Formula  Space group  Case  Theory  Result
In4AlP4Sb  Imm2  -1.5% biaxial strain in the (001) plane  r²SCAN  d_max from Al to its first coordination shell 2.415 Å; relative change in the (001) interplanar spacing 1.606 %
ZnV3O8 (010)  Iba2, no. 45  top layer half a plane of O, then half a plane of O and O  r²SCAN+U  local moment on the vanadium atoms nearest the surface 0.01 μ_B